{"formula": "Co3Mn (110) surface", "sg": "P4/mmm, #123", "xc": "r²SCAN", "γ_surf [J m⁻²]": 2.4}
{"formula": "TlH3Br4", "sg": "R-3c", "case": "(12-32) surface", "xc": "r²SCAN+rVV10", "γ_surf [J m⁻²]": 0.2}
{"formula": "Ni3Te2Se4 (110) surface", "sg": "C2/m, #12", "case": "7.2 Å thick film", "xc": "GGA-PBEsol", "γ_surf [J m⁻²]": 0.8}
{"formula": "Hf2CSn (11-20) surface", "sg": "R3m, #160", "case": "6.6 Å thick film", "xc": "HSE", "remark": "doubtful: it includes the strain energy of another functional's geometry", "γ_surf [J m⁻²]": 2.2}